Simulation summary

- monoclinic Ga₃Ge₂ [C2/c]: r²SCAN net magnetic moment 0.00 μB per formula unit